PtS2/ZrNBr bilayer by r2SCAN+rVV10 with HSE06 band edges -> electron barrier from the lower sheet into the upper 0.165 eV
PtSe2 on WSi2N4 by r2SCAN+rVV10 with HSE06 band edges -> electron barrier from the lower sheet into the upper -1.12 eV
WSeS/WSe2 bilayer by r2SCAN+rVV10 with HSE06 band edges -> electron barrier from the lower sheet into the upper -0.460 eV
PtSTe/HfS3 bilayer by r2SCAN+rVV10 with HSE06 band edges -> electron barrier from the lower sheet into the upper 0.835 eV
GaS/HfSe3 bilayer by r2SCAN+rVV10 with HSE06 band edges -> electron barrier from the lower sheet into the upper 1.11 eV
Mo0.75W0.25Te2 on HfS2 by r2SCAN+rVV10 with HSE06 band edges (remark: unreliable, as it has next to no gap) -> electron barrier from the lower sheet into the upper 1.085 eV
Sb2Te3 on Mo0.5W0.5Se2 by r2SCAN+rVV10 with HSE06 band edges -> electron barrier from the lower sheet into the upper -0.757 eV
MoSeTe/W0.5Mo0.5Se2 bilayer by r2SCAN+rVV10 with HSE06 band edges -> electron barrier from the lower sheet into the upper 0.222 eV
CdPSe3/MoTe2 bilayer by r2SCAN+rVV10 with HSE06 band edges -> electron barrier from the lower sheet into the upper -0.150 eV
ZrSe2/PtTeS bilayer by r2SCAN+rVV10 with HSE06 band edges -> electron barrier from the lower sheet into the upper 0.287 eV
MoTeSe/HfNCl bilayer by r2SCAN+rVV10 with HSE06 band edges -> electron barrier from the lower sheet into the upper -0.0617 eV
SnS2/HfNBr bilayer by r2SCAN+rVV10 with HSE06 band edges -> electron barrier from the lower sheet into the upper -0.909 eV
W0.5Mo0.5S2/WSeTe bilayer by r2SCAN+rVV10 with HSE06 band edges -> electron barrier from the lower sheet into the upper -0.787 eV
HfSSe on PtTe2 by r2SCAN+rVV10 with HSE06 band edges (remark: unreliable, as it has next to no gap) -> electron barrier from the lower sheet into the upper -0.633 eV
WS2/W0.5Mo0.5S2 bilayer by r2SCAN+rVV10 with HSE06 band edges -> electron barrier from the lower sheet into the upper 0.191 eV
Sb2Te3/ZrSe3 bilayer by r2SCAN+rVV10 with HSE06 band edges -> electron barrier from the lower sheet into the upper 0.052 eV